Computed values

LiAuTe2 [P3m1, no. 156] by OFR2 → unit cell volume 111.4 Å³, number of formula units Z 1
Hf4GeSi [I422, no. 97] by r2SCAN+D3(BJ)-ATM → unit cell volume (12 atoms) 224.4 Å³, volume per atom 18.70 Å³
BaScB2O6 [R-3, no. 148] by PBEsol → unit cell volume (hexagonal axes) 387.1 Å³, number of formula units Z 3
H2GaCl5 [P1, no. 1] by SevenNet-l3i5+D3(BJ) (machine-learned potential) → unit cell volume 191.0 Å³, number of formula units Z 1
Ho3Ni2B3C3 [P6_3/m, no. 176] by PBE → unit cell volume (Z = 2) 286.4 Å³
Cu2Bi2SnO4SeS [Cmcm, no. 63] by MACE-MPA-0 (machine-learned potential) → unit cell volume 681.3 Å³, number of formula units Z 4
Zr2Ir2Ga [C2/c, no. 15] by r²SCAN → unit cell volume 354.2 Å³, number of formula units Z 4, volume per atom 17.71 Å³
Mg2CdZnTe4 [R3m, no. 160] by HSE06 → unit cell volume (hexagonal axes) 790.9 Å³, number of formula units Z 3, volume per atom 32.95 Å³
CsRhTe2 [R-3m, no. 166] by PET-MAD-S 1.6 (machine-learned potential) → unit cell volume (hexagonal axes) 372.0 Å³, number of formula units Z 3
NaMg2InSe3S [Cm, no. 8] by r²SCAN → unit cell volume 436.5 Å³, number of atoms in the cell 16
Ba2AgScO4 [P4/mmm, no. 123] by r²SCAN → unit cell volume (Z = 1) 142.9 Å³
WNb2 [Fmmm, no. 69] by PET-OMat-S (machine-learned potential) → unit cell volume 209.8 Å³, number of formula units Z 4, volume per atom 17.49 Å³
CaSnS2 [P4/mmm, no. 123] by HSE06 → unit cell volume 95.67 Å³, number of formula units Z 1
Ba6ScPbO2 [Fm-3m] by N12 → unit cell volume 1323 Å³, number of atoms in the cell 40, volume per atom 33.08 Å³
Sc5SiSe4 [I4/m, no. 87] by r²SCAN → unit cell volume (Z = 2) 409.6 Å³
Cu5Co4Se8 [P-4m2, no. 115] by r²SCAN → unit cell volume (Z = 1) 336.1 Å³, volume per atom 19.77 Å³
HfNbMn3Ge4 [Fmm2, no. 42] by PBEsol → unit cell volume (Z = 4) 518.7 Å³
Li2H3IO6 [P6_3, no. 173] by r2SCAN+rVV10 → unit cell volume (Z = 2) 215.8 Å³
Hg5S4Se [Imm2, no. 44] by PBEsol → unit cell volume 523.6 Å³, number of formula units Z 2
Ca2TiF6 [P-3m1] by r²SCAN → unit cell volume (9 atoms) 114.0 Å³
BaNa2GeSSe3 [Cm] by r²SCAN → unit cell volume (16 atoms) 429.1 Å³
ErMo2Ga4 [I4/mmm, no. 139] by r²SCAN → unit cell volume (14 atoms) 232.4 Å³
Li2CaZrF8 [I-4, no. 82] by HSE06 → unit cell volume 277.0 Å³, number of atoms in the cell 24
Nb4Ga3 [P6/mmm, no. 191] by LDA → unit cell volume (7 atoms) 110.2 Å³
TiCuAl2 [Pmn2_1, no. 31] by LDA → unit cell volume 112.2 Å³, number of formula units Z 2, volume per atom 14.02 Å³
PtNi3Si4 [Pm, no. 6] by PBEsol → unit cell volume (8 atoms) 101.3 Å³
Cu2AlGaO4 [P-3m1, no. 164] by r²SCAN → unit cell volume 83.44 Å³, number of formula units Z 1, volume per atom 10.43 Å³
SrLa [P4/mmm, no. 123] by PBEsol → unit cell volume 82.56 Å³, number of atoms in the cell 2
Ga5AlP6 [Cm, no. 8] by GFN1-xTB (tight binding) → unit cell volume 535.3 Å³, number of atoms in the cell 24, volume per atom 22.30 Å³
Cs2InGaTeS3 [Cm, no. 8] by r2SCAN+rVV10 → unit cell volume 548.2 Å³, number of formula units Z 2
CaMgGeO4 olivine by r²SCAN → unit cell volume (28 atoms) 358.1 Å³
RbYMg2Se4 [R-3m, no. 166] by r2SCAN+rVV10 → unit cell volume (hexagonal axes, Z = 3) 679.7 Å³